Simulation summary

1. KErTe2 (10-14) [R-3m]/Sc2O3 (110) [Ia-3] heterojunction: r2SCAN+rVV10 with HSE06 band edges (remark: 4f levels left out) valence offset (film less substrate) 3.41 eV, conduction offset (film less substrate) -0.634 eV
2. Ca4Bi2O (001) [I4/mmm]/BeS (110) [F-43m] heterojunction: r2SCAN+rVV10 with HSE06 band edges valence offset (film less substrate) 3.22 eV, conduction offset (film less substrate) 0.06 eV
3. NaErS2 (10-14) [R-3m]/NaYS2 (10-14) [R-3m] heterojunction: r2SCAN+rVV10 with HSE06 band edges (remark: 4f levels left out) valence offset (film less substrate) 0.0564 eV, conduction offset (film less substrate) 0.0132 eV
4. MgF2 (110) [P4_2/mnm]/K2S (110) [Fm-3m] heterojunction: r2SCAN+rVV10 with HSE06 band edges valence offset (film less substrate) -5.06 eV, conduction offset (film less substrate) 1.21 eV
5. KN3 (112) [I4/mcm]/BaTiO3 (100) [P4mm] heterojunction: r2SCAN+rVV10 with HSE06 band edges valence offset (film less substrate) 0.66 eV, conduction offset (film less substrate) 2.90 eV
6. YF3 (111) [Pnma]/KTbS2 (10-11) [R-3m] heterojunction: r2SCAN+rVV10 with HSE06 band edges (remark: 4f levels left out) valence offset (film less substrate) -4.90 eV, conduction offset (film less substrate) 2.27 eV
7. AlInAs2 (112) [P-4m2] [zincblende (110)]/AlGaAs2 (112) [P-4m2] [zincblende (110)] heterojunction, lattice match 2: r2SCAN+rVV10 with dielectric-dependent hybrid r2SCAN band edges (remark: not checked against measurements) valence offset (film less substrate) 0.13 eV, conduction offset (film less substrate) -0.14 eV
8. ZnS (100) [F-43m]/KNbO3 (010) [Amm2] heterojunction: r2SCAN+rVV10 with HSE06 band edges valence offset (film less substrate) 1.41 eV, conduction offset (film less substrate) 1.52 eV
9. CuGaSe2 (101) [I-42d]/CuInSe2 (101) [I-42d] heterojunction: r2SCAN+rVV10 with dielectric-dependent hybrid r2SCAN band edges (remark: not checked against measurements) valence offset (film less substrate) 0.05 eV, conduction offset (film less substrate) 0.59 eV
10. InGaSb2 (001) [P-4m2] [zincblende (100)]/BaTiO3 (100) [P4mm] heterojunction: r2SCAN+rVV10 with HSE06 band edges valence offset (film less substrate) 3.55 eV, conduction offset (film less substrate) 0.376 eV
11. HfS2 (0001) [P-3m1]/SnSb2Te4 (0001) [R-3m] heterojunction: r2SCAN+rVV10 with HSE06 band edges valence offset (film less substrate) -1.91 eV, conduction offset (film less substrate) -0.29 eV
12. AlSb (110) [F-43m]/CaO (100) [Fm-3m] heterojunction: r2SCAN+rVV10 with HSE06 band edges valence offset (film less substrate) 3.39 eV, conduction offset (film less substrate) -0.368 eV